First-principles data

According to r²SCAN, Sr6Pd2N [P2_1/c] has a saturation magnetisation μ_0M_s of 0.017 T and a Fermi-level spin polarization of -25 %.

According to r²SCAN+rVV10, BiCdSe2Br [C2/m] has an energy above hull (E_hull) of 0.0 meV/atom, a cohesion energy of 2.84 eV/atom, a mass density of 6.82 g/cm^3 and an E_form (SOC) of -0.631 eV/atom.

According to r²SCAN+U, Ba4Fe3MoO12 [P4/mmm] has an average QTAIM charge of Ba of 1.59 e, an average QTAIM charge of Fe of 1.92 e, an average QTAIM charge of Mo of 2.87 e and an average QTAIM charge of O of -1.25 e.

At the HSE06 level, Co3Ni [Pm-3m] (external pressure of 3 GPa) shows a lowest zone-center optical phonon frequency (negative if imaginary) of 197.3 cm^-1.

At the r²SCAN+rVV10 level, Nb3InBi5 [P6/mmm] shows an unscreened plasma energy of the conduction electrons of 3.01 eV, a minimum principal-axis bare plasma energy ħω_p,min of 2.19 eV, an energy of the lowest plasmon mode of 15.56 eV, a solar energy absorption of an opaque layer of 46 %, a daylight transmission at 10 nm thickness of 23 % and a hyperbolic window width of 0.00 eV.

According to r²SCAN+D3(BJ), In2SSe2 [C2/m] has a calculated band gap of 1.61 eV.

According to r²SCAN+U, Cr2Ti7O17 [P-1] has a bulk elastic modulus of 212 GPa.

At the r²SCAN level, PdCuAl2 (110) [Fm-3m] (10.6 Å thick film) shows an average nearest-neighbor distance of 2.558 Å, a slab thickness d between the centres of the outermost atoms of 8.604 Å and a closest atom–atom distance of 2.521 Å.